compound, space group, system, method, binding energy from the valence band top [eV], binding energy shift [eV], initial state part of the shift [eV], screening part of the shift [eV]
MoSnSr2O6, P2_1/c, "O 1s, reference: IrO2, in space group 136", DFT-r2SCAN, 529.96, -0.04, -0.79, 0.75
TaVO5, Pnma, "Ta 4f core level, reference: tantalum, in space group 229", DFT-r2SCAN, 23.70, 2.10, 0.28, 1.82